Calculations on TiTa3C2As2 [P3m1] with r2SCAN meta-GGA yield a distance to the convex hull of 9 meV atom⁻¹, a cohesive energy (E$_{coh}$) of 6.98 eV atom⁻¹, a DOS at the Fermi level of 0.25 per eV per atom, a Sommerfeld parameter γ from the bare DOS at E$_F$ of 4.64 mJ/(mol K²), a D$_{calc}$ of 11.39 g cm⁻³ and a formation energy per atom including spin-orbit coupling of -0.788 eV atom⁻¹.
Calculations on orthorhombic Al2 Au1 Pd2 [Cmc2$_1$] with r2SCAN meta-GGA yield a distance to the convex hull of 81 meV atom⁻¹, a cohesive energy (E$_{coh}$) of 4.42 eV atom⁻¹, a DOS at the Fermi level of 0.32 per eV per atom, a Sommerfeld parameter γ from the bare DOS at E$_F$ of 3.75 mJ/(mol K²), a D$_{calc}$ of 10.05 g cm⁻³ and a formation energy per atom including spin-orbit coupling of -0.671 eV atom⁻¹.
With r2SCAN+rVV10, we obtain for tetragonal Gd4 Se3 Sn1 [I4/mmm] a distance to the convex hull of 0.0 meV atom⁻¹, a cohesive energy (E$_{coh}$) of 5.37 eV atom⁻¹, a DOS at the Fermi level of 0.39 per eV per atom, a Sommerfeld parameter γ from the bare DOS at E$_F$ of 7.36 mJ/(mol K²), a D$_{calc}$ of 7.85 g cm⁻³ and a formation energy per atom including spin-orbit coupling of -1.780 eV atom⁻¹.
Calculations on BaSrAg2Zn2 [P-3m1] with r2SCAN meta-GGA yield a distance to the convex hull of 18 meV atom⁻¹, a cohesive energy (E$_{coh}$) of 2.34 eV atom⁻¹, a DOS at the Fermi level of 0.57 per eV per atom, a Sommerfeld parameter γ from the bare DOS at E$_F$ of 8.10 mJ/(mol K²) and a D$_{calc}$ of 5.77 g cm⁻³.
With r2SCAN meta-GGA, we obtain for VPd3Au2 [C2/m] a distance to the convex hull of 49 meV atom⁻¹, a cohesive energy (E$_{coh}$) of 4.13 eV atom⁻¹, a DOS at the Fermi level of 0.56 per eV per atom, a Sommerfeld parameter γ from the bare DOS at E$_F$ of 7.92 mJ/(mol K²), a D$_{calc}$ of 13.48 g cm⁻³ and a formation energy per atom including spin-orbit coupling of -0.171 eV atom⁻¹.
Calculations on cubic Ag1 Al1 Au1 Cu1 [F-43m] with r2SCAN meta-GGA yield a distance to the convex hull of 61 meV atom⁻¹, a cohesive energy (E$_{coh}$) of 3.61 eV atom⁻¹, a DOS at the Fermi level of 0.25 per eV per atom, a Sommerfeld parameter γ from the bare DOS at E$_F$ of 2.36 mJ/(mol K²), a D$_{calc}$ of 10.91 g cm⁻³ and a formation energy per atom including spin-orbit coupling of -0.180 eV atom⁻¹.
With r2SCAN+rVV10, we obtain for monoclinic Cl6 Hg3 Pa1 S2 [C2/m] a distance to the convex hull of 55 meV atom⁻¹, a cohesive energy (E$_{coh}$) of 3.16 eV atom⁻¹, a DOS at the Fermi level of 0.27 per eV per atom, a Sommerfeld parameter γ from the bare DOS at E$_F$ of 7.6 mJ/(mol K²), a D$_{calc}$ of 5.58 g cm⁻³ and a formation energy per atom including spin-orbit coupling of -1.227 eV atom⁻¹.
Calculations on tetragonal Al4 Au3 La2 Ti1 [P-4m2] with r2SCAN meta-GGA yield a distance to the convex hull of 58 meV atom⁻¹, a cohesive energy (E$_{coh}$) of 4.41 eV atom⁻¹, a DOS at the Fermi level of 0.69 per eV per atom, a Sommerfeld parameter γ from the bare DOS at E$_F$ of 16.1 mJ/(mol K²), a D$_{calc}$ of 8.09 g cm⁻³ and a formation energy per atom including spin-orbit coupling of -0.723 eV atom⁻¹.
Calculations on monoclinic Mo1 Nb15 O41 [C2] with r2SCAN meta-GGA yield a distance to the convex hull of 23 meV atom⁻¹, a cohesive energy (E$_{coh}$) of 6.63 eV atom⁻¹, a DOS at the Fermi level of 0.09 per eV per atom, a Sommerfeld parameter γ from the bare DOS at E$_F$ of 12.5 mJ/(mol K²) and a D$_{calc}$ of 4.48 g cm⁻³.
Calculations on rhombohedral Cu7 Nb6 [R-3m] with r2SCAN meta-GGA yield a distance to the convex hull of 36 meV atom⁻¹, a cohesive energy (E$_{coh}$) of 5.05 eV atom⁻¹, a DOS at the Fermi level of 0.73 per eV per atom, a Sommerfeld parameter γ from the bare DOS at E$_F$ of 22.4 mJ/(mol K²) and a D$_{calc}$ of 8.87 g cm⁻³.
With r2SCAN+rVV10, we obtain for orthorhombic Cr1 Cs2 Li1 S4 [Fddd] a distance to the convex hull of 66 meV atom⁻¹, a cohesive energy (E$_{coh}$) of 3.58 eV atom⁻¹, a DOS at the Fermi level of 0.49 per eV per atom, a Sommerfeld parameter γ from the bare DOS at E$_F$ of 9.12 mJ/(mol K²) and a D$_{calc}$ of 3.24 g cm⁻³.
With r2SCAN meta-GGA, we obtain for tetragonal Al1 Co3 Ga2 [P4/mmm] a distance to the convex hull of 0.0 meV atom⁻¹, a cohesive energy (E$_{coh}$) of 4.22 eV atom⁻¹, a DOS at the Fermi level of 0.30 per eV per atom, a Sommerfeld parameter γ from the bare DOS at E$_F$ of 4.26 mJ/(mol K²) and a D$_{calc}$ of 8.23 g cm⁻³.